First-principles data

orthorhombic CrY3C3 (Cmcm); r²SCAN; elastic constant C44: 66.0 GPa; elastic constant C55: 50.9 GPa; elastic constant C66: 65.3 GPa